{"compound": "AlCr4Hf", "space_group": "#216", "method": "r2SCAN with spin–orbit coupling", "orbital moment per Cr atom (M ∥ a) [Bohr magnetons]": -0.029, "local orbital moment on Cr for spin quantisation along the c axis [Bohr magnetons]": -0.029}
{"compound": "Cr3TeO8", "space_group": "P63mc", "method": "r2SCAN+U shifted to the HSE06 gap", "long-wavelength refractive index": 2.55, "optical permittivity ε_opt": 6.53, "long-wavelength Δn": 0.586, "589 nm birefringence": 0.740, "lowest photon energy with direct absorption coefficient α_dir ≥ 1 μm⁻¹ [eV]": 1.56}
{"compound": "Zr2HfMgN", "space_group": "#123", "method": "r²SCAN", "cell volume per atom [Å3/atom]": 18.2}
{"compound": "InPd2Y4Ge4", "space_group": "#12", "method": "r²SCAN", "unscreened free-carrier plasma energy ħω_p [eV]": 2.18, "minimum Drude plasma frequency over polarization directions [eV]": 1.56, "lowest plasmon excitation energy [eV]": 14.71, "fraction of incident sunlight absorbed by an opaque specimen [%]": 49, "luminous transmittance of a 10 nm thick film [%]": 22, "width of the hyperbolic region [eV]": 0.00}